Computed values

compound & space group & system & functional & remark & result \\
\hline
monoclinic CsSnCl$_{3}$ & - & (0 1 1) face, top layer Cl, then Sn, Cl and Sn & r2SCAN+rVV10 & - & filled surface-state position with respect to the VB maximum 0.59 eV; average surface stress (f$_{xx}$ + f$_{yy}$)/2 (positive in tension) 0.1 N/m \\
orthorhombic Hg$_{5}$O$_{4}$Cl$_{2}$ & Ibam & (1 1 0) face, top layer Cl, then a half layer of Hg, 2 O, Hg and Hg$_{3}$O$_{2}$ & r²SCAN & - & filled surface-state position with respect to the VB maximum 0.24 eV; average surface stress (f$_{xx}$ + f$_{yy}$)/2 (positive in tension) 0.2 N/m \\
baddeleyite-type ScOF & - & (1 1 $\bar{1}$) face, top layer F, then O & r²SCAN & - & filled surface-state position with respect to the VB maximum 0.11 eV; average surface stress (f$_{xx}$ + f$_{yy}$)/2 (positive in tension) 2.4 N/m \\
rhombohedral GdCuO$_{2}$ & R$\bar{3}$m & (11$\bar{2}$0) face, top layer GdCuO$_{2}$, then GdCuO$_{2}$ & r²SCAN & - & filled surface-state position with respect to the VB maximum 0.42 eV; offset of the empty surface band minimum below the bulk CBM 0.21 eV; average surface stress (f$_{xx}$ + f$_{yy}$)/2 (positive in tension) -0.3 N/m \\
6H-Ba$_{3}$Cr$_{2}$MoO$_{9}$ & - & (10$\bar{1}$2) face, top layer Ba (out of BaO$_{2}$), then a half layer of Ba, 2 O (out of BaO$_{2}$) and Cr & r2SCAN+U & - & filled surface-state position with respect to the VB maximum 0.20 eV; offset of the empty surface band minimum below the bulk CBM 0.28 eV; average surface stress (f$_{xx}$ + f$_{yy}$)/2 (positive in tension) -0.1 N/m \\
monoclinic P$_{2}$Se$_{2}$O$_{9}$ & Cc & (0 1 0) face, top layer O (out of SeO$_{2}$), then SeO (out of SeO$_{2}$) and PO & r²SCAN & - & filled surface-state position with respect to the VB maximum 0.22 eV; offset of the empty surface band minimum below the bulk CBM 0.42 eV; average surface stress (f$_{xx}$ + f$_{yy}$)/2 (positive in tension) 0.3 N/m \\
triclinic C$_{20}$H$_{12}$Cd$_{3}$N$_{14}$S$_{6}$ & P$\bar{1}$ & (1 1 0) face, top layer S (out of CS), then C (out of CS) and CdCN & r2SCAN+rVV10 & - & filled surface-state position with respect to the VB maximum 0.50 eV; average surface stress (f$_{xx}$ + f$_{yy}$)/2 (positive in tension) 0.1 N/m \\
Tm(OH)2Cl & P21/m & (10-1) surface, ending in Cl (out of OCl) over Tm, O (out of OCl) and H & r2SCAN+rVV10 & 4f levels left out & filled surface-state position with respect to the VB maximum 0.44 eV; offset of the empty surface band minimum below the bulk CBM 0.10 eV; average surface stress (f$_{xx}$ + f$_{yy}$)/2 (positive in tension) 0.8 N/m \\
(100) C4H6AgN3 surface & I-42d & terminated by 2 H, with NH2 (out of C2NH2), 2 C, 2 C (out of C2NH2) and 2 H beneath & r2SCAN+rVV10 & - & filled surface-state position with respect to the VB maximum 0.45 eV; average surface stress (f$_{xx}$ + f$_{yy}$)/2 (positive in tension) 0.1 N/m \\
monoclinic HfGe$_{2}$F$_{8}$ & C2/m & (1 0 0) face, top layer Ge, then 3 F & r2SCAN+rVV10 & - & filled surface-state position with respect to the VB maximum 0.16 eV; offset of the empty surface band minimum below the bulk CBM 0.35 eV; average surface stress (f$_{xx}$ + f$_{yy}$)/2 (positive in tension) 0.3 N/m \\
monoclinic La$_{2}$Ti$_{4}$O$_{11}$ & C2/c & (1 0 0) face, top layer O, then La & r²SCAN & - & filled surface-state position with respect to the VB maximum 0.25 eV; average surface stress (f$_{xx}$ + f$_{yy}$)/2 (positive in tension) -0.3 N/m \\
rhombohedral AlF$_{3}$ & - & (10$\bar{1}$0) face, top layer F, then AlF & r²SCAN & - & filled surface-state position with respect to the VB maximum 1.64 eV; offset of the empty surface band minimum below the bulk CBM 0.16 eV; average surface stress (f$_{xx}$ + f$_{yy}$)/2 (positive in tension) -0.5 N/m \\
monoclinic Al$_{8}$O$_{5}$(BO$_{4}$)(BO$_{3}$)$_{3}$ & C2/m & (1 0 1) face, top layer 2 O, then O, a half layer of Al$_{2}$O$_{2}$B$_{4}$, Al and 2 O & r²SCAN & - & filled surface-state position with respect to the VB maximum 1.52 eV; offset of the empty surface band minimum below the bulk CBM 0.71 eV; average surface stress (f$_{xx}$ + f$_{yy}$)/2 (positive in tension) 0.6 N/m \\
scheelite ScVO$_{4}$ & - & (1 0 1) face, top layer O, then O, V and O & r²SCAN & - & filled surface-state position with respect to the VB maximum 0.45 eV; average surface stress (f$_{xx}$ + f$_{yy}$)/2 (positive in tension) 2.5 N/m \\
monoclinic Al(OH)$_{2}$Br·2H$_{2}$O & C2/c & (0 1 0) face, top layer 2 H, then 2 O & r2SCAN+rVV10 & - & filled surface-state position with respect to the VB maximum 0.74 eV; average surface stress (f$_{xx}$ + f$_{yy}$)/2 (positive in tension) 0.3 N/m \\
tetragonal Sr$_{3}$Cu$_{2}$Fe$_{2}$O$_{5}$S$_{2}$ & I4/mmm & (1 0 1) face, top layer a half layer of Sr, then O & r²SCAN & - & filled surface-state position with respect to the VB maximum 0.31 eV; offset of the empty surface band minimum below the bulk CBM 0.24 eV; average surface stress (f$_{xx}$ + f$_{yy}$)/2 (positive in tension) 1.0 N/m \\
Bi3InS6 & Cmc21 & (110) surface, ending in S over Bi & r2SCAN+rVV10 & - & filled surface-state position with respect to the VB maximum 0.15 eV; average surface stress (f$_{xx}$ + f$_{yy}$)/2 (positive in tension) 0.0 N/m \\
melilite-type Dy$_{2}$Be$_{2}$GeO$_{7}$ & - & (1 0 1) face, top layer Dy, then O & r²SCAN & 4f levels left out & filled surface-state position with respect to the VB maximum 0.77 eV; average surface stress (f$_{xx}$ + f$_{yy}$)/2 (positive in tension) -0.2 N/m \\
Ca2GeS4 & Pnma & (010) surface, ending in half a plane of Ca over S & r2SCAN+rVV10 & - & filled surface-state position with respect to the VB maximum 0.48 eV; average surface stress (f$_{xx}$ + f$_{yy}$)/2 (positive in tension) 0.8 N/m \\
monoclinic PbGe(PO$_{4}$)$_{2}$ & C2/c & (1 1 1) face, top layer 2 O, then Pb & r²SCAN & - & filled surface-state position with respect to the VB maximum 1.06 eV; offset of the empty surface band minimum below the bulk CBM 0.19 eV; average surface stress (f$_{xx}$ + f$_{yy}$)/2 (positive in tension) 0.4 N/m \\
monoclinic AlVW$_{2}$O$_{8}$ & P2/c & (0 1 0) face, top layer 4 O, then AlV & r2SCAN+U & - & filled surface-state position with respect to the VB maximum 0.17 eV; offset of the empty surface band minimum below the bulk CBM 0.30 eV; average surface stress (f$_{xx}$ + f$_{yy}$)/2 (positive in tension) 1.3 N/m \\
monoclinic CuMg$_{9}$O$_{10}$ & C2/m & (3 0 $\bar{1}$) face, top layer CuMg$_{9}$O$_{10}$, then CuMg$_{9}$O$_{10}$ & r²SCAN & - & filled surface-state position with respect to the VB maximum 0.12 eV; offset of the empty surface band minimum below the bulk CBM 0.29 eV; average surface stress (f$_{xx}$ + f$_{yy}$)/2 (positive in tension) 4.5 N/m \\
half-Heusler TiCoSb & F$\bar{4}$3m & (1 1 0) face, top layer TiCoSb, then TiCoSb & r²SCAN & - & filled surface-state position with respect to the VB maximum 0.15 eV; offset of the empty surface band minimum below the bulk CBM 0.66 eV; average surface stress (f$_{xx}$ + f$_{yy}$)/2 (positive in tension) 1.4 N/m \\
orthorhombic Pr(HPO$_{3}$)(H$_{2}$PO$_{2}$)·2H$_{2}$O & P2$_{1}$2$_{1}$2$_{1}$ & (0 1 0) face, top layer HO, then H & r2SCAN+rVV10 & 4f levels left out & filled surface-state position with respect to the VB maximum 0.41 eV; offset of the empty surface band minimum below the bulk CBM 0.23 eV; average surface stress (f$_{xx}$ + f$_{yy}$)/2 (positive in tension) 0.3 N/m \\